Within DFT-r2SCAN, HoCuS2 (space group Pnma) (at 300 K) is found to have a 100 × F_cubic/F_harmonic at classical thermal displacements of 22, a percent 4-phonon contribution to τ⁻¹ of heat-carrying phonons of 18 and a percentage contribution of tunneling to thermal conductivity of 9.

Within DFT-r2SCAN, BiCuO3 (space group Pnma) (at 600 K) is found to have a 100 × F_cubic/F_harmonic at classical thermal displacements of 21, a percent 4-phonon contribution to τ⁻¹ of heat-carrying phonons of 15 and a percentage contribution of tunneling to thermal conductivity of 14.

Sc2WO6 (space group P42/mnm) (at 600 K) was studied in DFT-r2SCAN, where its 100 × F_cubic/F_harmonic at classical thermal displacements equals 21, its percent 4-phonon contribution to τ⁻¹ of heat-carrying phonons equals 13 and its percentage contribution of tunneling to thermal conductivity equals 18.

Within DFT-r2SCAN, La4O4Se2S (space group Amm2) (at 600 K) is found to have a 100 × F_cubic/F_harmonic at classical thermal displacements of 22, a percent 4-phonon contribution to τ⁻¹ of heat-carrying phonons of 11 and a percentage contribution of tunneling to thermal conductivity of 15.